First-principles data

r2SCAN with hybrid band edges run on Tm₀.₇Ta₀.₃O₁.₈/GaN stack (remark: a learned potential made the glass; 4f levels left out) finished: valence band offset (VBO, barrier for holes) = 1.01 eV
r2SCAN+rVV10 with HSE06 band edges run on Os(10-10)/PbI₂ monolayer (remark: the sheet didn't stay whole; this method failed a lab check: a barrier's change between two contacts, against spectra) finished: p-type SBH = 1.53 eV
r2SCAN with HSE06 band edges run on Al₃Mg–Al₂O₃ interface (remark: a learned potential made the glass; doubtful) finished: p-type SBH = 4.84 eV
r2SCAN with HSE06 band edges run on largely disordered AlNi on amorphous Al2O3 with 4.5 O/nm² between them (remark: a learned potential made the glass; doubtful) finished: p-type SBH = 4.065 eV
r2SCAN+rVV10 with HSE06 band edges run on P-31m Ta₂N(10-10) on a Pbcn BiVO₄(010) substrate (remark: this method failed a lab check: a barrier's change between two metals on one substrate) finished: p-type SBH = 3.15 eV
r2SCAN+rVV10 with HSE06 band edges run on P4₂/nmc Nb₄O₅(100) on a R-3 Ba₂BiSbO₆(11-20) substrate (remark: this method failed a lab check: a barrier's change between two metals on one substrate) finished: p-type SBH = 2.31 eV
r2SCAN with HSE06 band edges run on crystalline Ni₃Pt–ZrO₂ interface (remark: a learned potential made the glass; doubtful) finished: p-type SBH = 3.312 eV
r2SCAN with HSE06 band edges run on Cu–HfSiO₄ interface (remark: a learned potential made the glass; doubtful) finished: p-type SBH = 4.288 eV
r2SCAN with HSE06 band edges run on crystalline ScVN₂–HfO₂ interface (remark: a learned potential made the glass; doubtful) finished: p-type SBH = 4.29 eV
r2SCAN with hybrid band edges run on Ta₀.₇Ca₀.₃O₁.₄₉N₀.₃₇/GaN stack (remark: a learned potential made the glass) finished: valence band offset (VBO, barrier for holes) = 0.48 eV
r2SCAN with HSE06 band edges run on Pt₃Sr–Al₂O₃ interface (remark: a learned potential made the glass; doubtful) finished: p-type SBH = 4.69 eV
r2SCAN with HSE06 band edges run on Ni₃Ir–HfSiO₄ interface (remark: a learned potential made the glass; doubtful) finished: p-type SBH = 4.178 eV